First-principles data

formula; symmetry; theory; magnetic moment per atom [μB/atom]
ZrMnAl2 intermetallic; Cmcm; DFT (r2SCAN); 0.71
lanthanum iron oxide La3FeO6; Cmc21; DFT (r2SCAN); 0.50